Simulation summary

crystal & space group & theory & HSE06 minimum same-k energy spacing from the lowest conduction band to the next near the conduction band minimum (up to 5 eV) [eV] \\
\hline
MgHgSe2 & Pmn21 & hybrid DFT (HSE06) & 2.17 \\